First-principles data

We ran r2SCAN on Sc4SiTeSe2 in P2/m and found that its states at the Fermi level per eV per atom of its element (Sc 3d) is 0.71, its states at the Fermi level per eV per atom of its element (Si 3p) is 0.083, its states at the Fermi level per eV per atom of its element (Te 5s) is 0.003, its states at the Fermi level per eV per atom of its element (Te 5p) is 0.065 and its states at the Fermi level per eV per atom of its element (Se 4p) is 0.058.
When CuYGe in P6_3mc is calculated with PBEsol, the density of states within about 0.2 eV of the Fermi level is 0.218 states/eV per atom, the shear modulus (Hill average) is 59.60 GPa, the Young's modulus (Hill average) is 147.9 GPa, the elastic constant C11 is 209.0 GPa, the elastic constant C12 is 65.27 GPa and the elastic constant C13 is 70.07 GPa.
When hydrogen at an interstitial site in TiOsIrGa in F-43m is calculated with r2SCAN, the volume that one added H atom takes up is 4.5 Å³ and the change of the cell's net moment with one H atom added is 0.96 μB.
When K3Ce3PaS8 in R-3m is calculated with HSE06, the theoretical least direct gap is 1.75 eV.
We ran r2SCAN on CaPd4As3 in P4/mmm and found that its nearest neighbours (As–As) is 2.45 Å, its nearest neighbours (Pd–As) is 2.51 Å and its nearest neighbours (Ca–As) is 3.26 Å.
We ran r²SCAN + spin-orbit coupling on p-type conduction in austinite CaZn(AsO4)(OH) and found that its Seebeck coefficient at 300 K (doping 1e+18 per cm³) is 705 μV/K, its Seebeck coefficient at 300 K (doping 1e+19 per cm³) is 507 μV/K, its Seebeck coefficient at 300 K (doping 1e+20 per cm³) is 310 μV/K and its Seebeck coefficient at 300 K (doping 1e+21 per cm³) is 118 μV/K.
We ran r2SCAN on Cs2CdTe2 in Ibam and found that its r2SCAN gap without the coupling is 2.53 eV.
We ran r²SCAN+rVV10 on CsRb2TaPo4 in I-42m and found that its mean electron mass is 0.88 m_e.
We ran HSE06 on C on N's site next to Ti on Al's site in wurtzite AlN in P63mc (remark: C_N–Ti_Al(+4) may not be converged) and found that its transition level above valence band (+4/+1) is 0.01 eV and its transition level below conduction band (+4/+1) is 5.59 eV.
We ran r²SCAN+rVV10 with HSE06 band edges on interstitial Zr in Hf3ZrS8 in R-3m (remark: further charges may be stable) and found that its zero phonon line (hole capture at charge +3) is 0.92 eV, its relaxation energy (hole capture at charge +3) is 0.35 eV, its mean phonon energy (hole capture at charge +3) is 31 meV, its lower bound on the Huang Rhys factor (hole capture at charge +3) is 11.2, its classical barrier to nonradiative capture (hole capture at charge +3) is 0.23 eV and its emission peak if radiative (hole capture at charge +3) is 0.57 eV.
When ruthenium at an interstitial site in galena (PbS) is calculated with r²SCAN+rVV10 with HSE06 band edges (remark: further charges may be stable), the zero phonon line (hole capture at charge +1) is 0.46 eV, the relaxation energy (hole capture at charge +1) is 0.46 eV, the mean phonon energy (hole capture at charge +1) is 17 meV, the lower bound on the Huang Rhys factor (hole capture at charge +1) is 27.8 and the classical barrier to nonradiative capture (hole capture at charge +1) is 0.00 eV.
We ran r²SCAN+rVV10 on Ni2VTaO6 in R3 (remark: doubtful: it includes the strain energy of another functional's geometry) and found that its energy of formation is -2.3 eV/atom.
We ran MACE-MPA-0 (machine-learned potential) on NiCuTe in P4/nmm and found that its elastic constant C44 is 18.41 GPa, its Poisson's ratio (Hill average) is 0.385, its longitudinal speed of sound in a polycrystal is 3.255 km/s, its transverse speed of sound in a polycrystal is 1.408 km/s and its elastic Debye temperature is 187.0 K.
We ran r2SCAN on PON in I2_12_12_1 (remark: signs depend on the cell's orientation) and found that its ions' part of the Pockels coefficient (r52) is 0.53 pm/V, its ions' part of the Pockels coefficient (r63) is 0.39 pm/V and its ions' part of the Pockels coefficient (r41) is 0.24 pm/V.
We ran HSE06 + spin-orbit coupling on holes in Bi2GeTe4 in R-3m and found that its Seebeck coefficient at 600 K (doping 1e+18 per cm³) is 68 μV/K, its Seebeck coefficient at 600 K (doping 1e+19 per cm³) is 215 μV/K, its Seebeck coefficient at 600 K (doping 1e+20 per cm³) is 195 μV/K and its Seebeck coefficient at 600 K (doping 1e+21 per cm³) is 74 μV/K.
We ran PBEsol on IrPtGe4 in P4/mmm and found that its theoretical band gap is 0.0 eV.